First-principles data

Sr2GaSn6 (Amm2) / DFT-r2SCAN / hyperbolic bandwidth: 0.00 eV / average interband contribution to Im(ε) in the 800–2500 nm range: 39
orthorhombic PdPtP (Pnma, #62) / DFT-r2SCAN / hyperbolic bandwidth: 0.00 eV / average interband contribution to Im(ε) in the 800–2500 nm range: 43
tetragonal SrPd₄SbP₂ (P4/mmm, #123) / DFT-r2SCAN / hyperbolic bandwidth: 0.00 eV / average interband contribution to Im(ε) in the 800–2500 nm range: 23
orthorhombic Mo₁₂PtGe₃ (Pmmm, #47) / DFT-r2SCAN / hyperbolic bandwidth: 0.00 eV / average interband contribution to Im(ε) in the 800–2500 nm range: 57